* orthorhombic As1 Os1 Ta1 (space group Pnma, orthorhombic): Meep, on r2SCAN image contrast of the mask's dense lines 96.5 %, mask ΔBF between two pitches 5.2 nm